formula, space group, system, theory, remark, result
tetragonal Cs₂SnH₅F, No. 107, -, DFT (r2SCAN), -, median energy of the optical transitions 8.430 eV
tetragonal MoAlP, No. 107, -, DFT (r2SCAN), -, "electrons per atom (filled shells, Mo 4d) 5.7; band centre from the Fermi level (filled shells, Mo 4d) -3.15 eV; electrons per atom (filled shells, Al 3p) 2.0; electrons per atom (filled shells, P 3p) 3.4; band centre from the Fermi level (filled shells, P 3p) -5.34 eV"
monoclinic CaAgHgCl₅, No. 15, -, r²SCAN+rVV10, -, energy above hull 89 meV/atom; cohesive energy 3.03 eV/atom; density 3.74 g/cm³; formation energy with spin-orbit coupling -1.445 eV/atom
cubic BaSnO₃(1 1 0) slab, No. 221, -, DFT (r2SCAN), -, surface energy 1.44 J/m2
cubic ZnTe, -, tellurium-on-zinc antisite defect (TeZn), r²SCAN+rVV10 with HSE06 band edges, -, unpaired electrons (charge +2) 0.00; unpaired electrons (charge +1) 1; unpaired electrons (charge 0) 0.00; unpaired electrons (charge -1) 1; unpaired electrons (charge -2) 0.00
rhombohedral CaSnO₃, No. 148, -, DFT (LDA), -, mean electronic relative permittivity 3.796; long-wavelength refractive index (mean over directions) 1.948; birefringence (extraordinary less ordinary index) -0.081
triclinic C₃₂H₃₀Mn₂N₂O₁₀, No. 2, -, hybrid DFT (HSE06), -, calculated least direct gap 2.62 eV
monoclinic CaAgSn, No. 5, -, rev-vdW-DF2, -, density of states within about 0.4 eV of the Fermi level 0.331 states/eV per atom
monoclinic LuMoO₄, No. 13, -, "HSE06, on the structure from r²SCAN", -, electronic permittivity 4.81
NaScAg2Cl6, R3, +1.5% biaxial strain in the (0001) plane, DFT (LDA), -, "energy relative to the unstrained cell 1.433 meV/atom; mean in-plane stress, positive in tension 0.711 GPa"
cubic NbCoCuAl, No. 216, -, DFT (PBEsol), -, shear modulus (Hill average) 56.80 GPa; Young's modulus (Hill average) 155.2 GPa; elastic constant C11 231.6 GPa; elastic constant C12 175.0 GPa; elastic constant C44 90.27 GPa; Poisson's ratio (Hill average) 0.367
tetragonal W₄Mo₃, No. 139, uniaxial [110] strain of +2%, LDA (VWN), -, calculated band gap 0.00 eV
FeRh (100)/SrS (100) stack, -, -, r²SCAN+rVV10, this method failed a lab check: work of separation, work of separation 1.37 J/m²
orthorhombic Sr₂ZrSe₄, No. 55, -, r²SCAN+rVV10, -, electron density of states mass 1.4 m_e; effective density of conduction states at 300 K 4e+19 per cm³; distance to the next conduction band 0.00 eV; hole mass 0.66 m_e; hole density of states mass 0.65 m_e; effective density of valence states at 300 K 1.3e+19 per cm³
PbThI6, P-31c, -, r²SCAN+rVV10, -, electron effective mass 0.96 m_e
"non-crystalline iron-niobium-boron (69 at.% Fe, 18 at.% Nb and 13 at.% B)", -, -, DFT (r2SCAN), a learned potential made the glass, density 7.75 g/cm³
tetragonal YSc₂Mg, No. 123, -, DFT (r2SCAN), -, field gradient Vzz (Y) -2.55 ×10²¹ V/m²; field gradient's asymmetry (Y) 0.00; field gradient Vzz (Sc) 1.08 ×10²¹ V/m²; field gradient's asymmetry (Sc) 0.00; quadrupole coupling size (Sc) 5.75 MHz; highest NQR line (Sc) 1.23 MHz
CdI2-type SiS₂, No. 164, "silicon-site vanadium, 1/9 substitution", rVV10, -, net spin moment of the cell 1 μB; largest spin moment on one atom 0.946 μB
tetragonal Y₈ZrN₁₁, No. 99, -, DFT (r2SCAN), -, volume 14.9 Å³/atom
CsAsBrF3, P-1, -, DFT (r2SCAN), -, elastic constant (C11) 16.6 GPa; elastic constant (C12) 7.8 GPa; elastic constant (C13) 14.6 GPa; elastic constant (C22) 23.1 GPa; elastic constant (C23) 10.6 GPa; elastic constant (C33) 22.8 GPa
orthorhombic HfNb₃Ta₄Ge₄, No. 38, -, DFT (r2SCAN), -, volume 17.5 Å³/atom
monoclinic Al₄Si₂O₈(OH)F₃, No. 7, -, DFT (r2SCAN), -, calculated least direct gap 6.71 eV
rhombohedral TlUF₆, No. 148, -, DFT (PBEsol), -, lattice constant a 7.746 Å; lattice constant c 7.976 Å; density 6.688 g/cm³; mean distance to the nearest neighbour 2.181 Å
RbNaOsO4, I-4, 189Os Mössbauer spectrum, DFT (r2SCAN), -, isomer shift against a source of ¹⁸⁹Ir (Os) -3.46 mm/s
rhombohedral SnNb₂O₆, No. 160, -, DFT (r2SCAN), -, electron Frohlich coupling 7.70; hole Frohlich coupling 6.52; mean longitudinal polar phonon 61 meV
BiNiO(AsO4), P-1, -, DFT (r2SCAN), -, magnetic moment 0.00 μB/atom
Y5Al3C4, C2/m, (20-3) surface, DFT (r2SCAN), -, surface energy 1.25 J/m2
hexagonal MgAl₂B₆, No. 191, -, PET-OMat-S (machine-learned potential), -, lowest optical phonon at the zone centre (negative if imaginary) 217.6 cm⁻¹
tetragonal MgRh₄Zn₂In, No. 123, -, DFT (r2SCAN), -, reflectance (450 nm) 52 %; reflectance (550 nm) 51 %; reflectance (633 nm) 50 %; reflectance (650 nm) 51 %
orthorhombic Ni₃GeS, No. 26, -, DFT (r2SCAN), -, interband ε2 (0.5 eV) 56; interband ε2 (0.75 eV) 43; interband ε2 (1 eV) 37; interband ε2 (1.25 eV) 27; interband ε2 (1.5 eV) 26; interband ε2 (2 eV) 19
orthorhombic Y₂GeTaN₅, No. 36, p-type conduction, HSE06 + SOC, -, Seebeck coefficient at 600 K (doping 1e+18 per cm³) 578 μV/K; Seebeck coefficient at 600 K (doping 1e+19 per cm³) 382 μV/K; Seebeck coefficient at 600 K (doping 1e+20 per cm³) 201 μV/K; Seebeck coefficient at 600 K (doping 1e+21 per cm³) 79 μV/K
triclinic YAsSe₄, No. 2, -, r²SCAN+rVV10, -, energy above hull 97 meV/atom; cohesive energy 3.92 eV/atom; density 4.82 g/cm³